Computed values

When SnCuDy (P6₃/mmc, hexagonal) is calculated with r2SCAN + spin-orbit coupling (remark: The undoped crystal's own electrons and holes change the coefficient by 10 μV/K or more up to 10²¹ per cm³ at 300 K, up to 10²¹ at 600 K and up to 10²¹ at 900 K, and the second set's often at heavier doping and lower temperature too. Those values, of which some even have their sign reversed, hang on the overlap, and on giving electrons and holes the same relaxation time. r2SCAN can close a real gap. In the DFT code and without spin-orbit coupling, HSE06 gives these bands no gap), the intrinsic charge-carrier density (ni, 300 K) is 1.4e+21 cm^-3, the intrinsic charge-carrier density (ni, 600 K) is 1.4e+21 cm^-3 and the intrinsic charge-carrier density (ni, 900 K) is 1.5e+21 cm^-3.